Calculated properties

compound	space group	system	method	result
orthorhombic ordered CdS$_{0.5}$Te$_{0.5}$	#31	-	rVV10	lowest optical phonon at the zone centre (negative if imaginary) 28.82 cm⁻¹
tetragonal NaHgSbSe$_{4}$	#82	in the NaHgSbS$_{4}$ lattice	DFT-r2SCAN	lowest optical phonon at the zone centre (negative if imaginary) 29.38 cm⁻¹; mean electronic relative permittivity 6.314; long-wavelength refractive index (mean over directions) 2.513
tetragonal Fe$_{2}$PtPd	#123	+0.8% equibiaxial strain in (001)	SevenNet-l3i5 (machine-learned potential)	lowest optical phonon at the zone centre (negative if imaginary) -75.56 cm⁻¹
PtSn2S5Se	P3m1	-	r²SCAN+D3(BJ)	lowest optical phonon at the zone centre (negative if imaginary) 21.73 cm⁻¹